According to PBE, tetragonal Mn$_{2}$FeCo (P4mm, #99) has a unit cell volume (4 atoms) of 45.77 Å³.
According to r2SCAN, rock-salt lead telluride has a unit cell volume of 277.6 Å³ and a number of atoms in the cell of 8.
At the r2SCAN level, YAu2Al2 (I4/mmm) shows a unit cell volume of 196.4 Å³ and a number of formula units Z of 2.
At the r²SCAN+U level, monoclinic Na$_{2}$CdNiF$_{6}$ (P2$_{1}$/c, #14) shows a unit cell volume (20 atoms) of 250.6 Å³.
At the EAM (force field) level, AgAl3 (Pm-3m) shows a unit cell volume (Z = 1) of 66.78 Å³.
At the r2SCAN level, cubic TaMn$_{4}$Au (F-43m, #216) (remark: doubtful) shows a unit cell volume of 367.1 Å³, a number of formula units Z of 4 and a volume per atom of 15.29 Å³.
At the r2SCAN level, Ti4Co7Si4 (C2/c) shows a unit cell volume of 722.4 Å³, a number of formula units Z of 4 and a volume per atom of 12.04 Å³.
According to r²SCAN+rVV10, monoclinic CsAgCu$_{2}$S$_{2}$ (C2/m, #12) has a unit cell volume of 327.7 Å³ and a number of formula units Z of 2.
According to r²SCAN+D3(BJ)-ATM+SOC, tetragonal Cu$_{2}$InGaTe$_{4}$ (I-42m, #121) has a unit cell volume of 454.6 Å³ and a number of atoms in the cell of 16.
According to LDA, Pb5CdS4Se2 (Amm2) has a unit cell volume of 596.5 Å³ and a number of atoms in the cell of 24.
At the r2SCAN level, triclinic Ag$_{13}$In$_{2}$ (P-1, #2) shows a unit cell volume (15 atoms) of 268.1 Å³.
According to HSE06, hexagonal silicon phosphide (P6$_{3}$/mmc, #194) has a unit cell volume of 181.5 Å³ and a number of formula units Z of 4.
At the HSE06 level, tetragonal TaTi$_{5}$C$_{3}$N$_{3}$ (P4mm, #99) shows a unit cell volume (Z = 1) of 118.2 Å³.
According to r2SCAN, Co3Al (Pm-3m) has a unit cell volume (Z = 1) of 46.12 Å³.
According to PBE, B1 strontium sulfide has a unit cell volume of 223.0 Å³ and a number of atoms in the cell of 8.
At the r2SCAN level, rhombohedral LaGaSe$_{2}$ (R-3m, #166) shows a unit cell volume (hexagonal axes) of 355.8 Å³, a number of atoms in the cell of 12 and a volume per atom of 29.65 Å³.
At the LDA level, trigonal CaCd$_{5}$P$_{4}$ (P-3m1, #164) shows a unit cell volume of 204.7 Å³ and a number of formula units Z of 1.
At the r2SCAN level, trigonal InAl$_{3}$As$_{2}$P$_{2}$ (P3m1, #156) shows a unit cell volume of 183.4 Å³ and a number of formula units Z of 1.
According to r²SCAN+rVV10, rhombohedral Ca$_{3}$GeBr$_{8}$ (R-3m, #166) has a unit cell volume (hexagonal axes) of 1134 Å³ and a number of formula units Z of 3.
At the r2SCAN level, hexagonal LiCu$_{2}$ (P6/mmm, #191) shows a unit cell volume of 37.08 Å³ and a number of atoms in the cell of 3.
According to SevenNet-l3i5 (machine-learned potential), KAgH2O2 (Amm2) has a unit cell volume of 167.5 Å³, a number of atoms in the cell of 12 and a volume per atom of 13.96 Å³.
At the SevenNet-l3i5 (machine-learned potential) level, tetragonal RuNi$_{4}$Al$_{5}$ (P4/mmm, #123) shows a unit cell volume (10 atoms) of 124.6 Å³ and a volume per atom of 12.46 Å³.
At the r2SCAN level, orthorhombic Rh$_{3}$AgCu$_{2}$Al$_{2}$ (Pmmm, #47) shows a unit cell volume of 106.9 Å³ and a number of atoms in the cell of 8.
At the AM05 level, sigma-Ta$_{2}$Al (P4$_{2}$/mnm, #136) shows a unit cell volume (Z = 10) of 499.5 Å³ and a volume per atom of 16.65 Å³.
At the r2SCAN level, tetragonal WGeSi (I4mm, #107) shows a unit cell volume of 85.35 Å³ and a number of formula units Z of 2.
At the GFN1-xTB (tight binding) level, orthorhombic ZrTiSe$_{3}$S (Amm2, #38) (remark: doubtful: it relaxed to a cell whose proportions differ from the given one's by over 8%) shows a unit cell volume of 269.7 Å³, a number of atoms in the cell of 12 and a volume per atom of 22.47 Å³.
According to PBEsol, tetragonal AgHg$_{2}$InTe$_{4}$ (I-42m, #121) has a unit cell volume of 539.9 Å³ and a number of formula units Z of 2.
At the HSE06 level, orthorhombic Sc$_{8}$In$_{2}$AlGa (Imm2, #44) shows a unit cell volume (24 atoms) of 529.4 Å³ and a volume per atom of 22.06 Å³.
According to r2SCAN, hexagonal Y$_{3}$InN (P6$_{3}$/mmc, #194) has a unit cell volume of 230.0 Å³ and a number of formula units Z of 2.
At the GAM level, tetragonal Nb$_{4}$Ru$_{4}$CN$_{3}$ (I4mm, #107) shows a unit cell volume (24 atoms) of 290.9 Å³.
According to r2SCAN, Sc3SnN (Pm-3m) has a unit cell volume (Z = 1) of 87.80 Å³.
According to MACE-MPA-0 (machine-learned potential), tetragonal LaCoAl$_{5}$ (P4/mmm, #123) has a unit cell volume of 128.6 Å³, a number of formula units Z of 1 and a volume per atom of 18.38 Å³.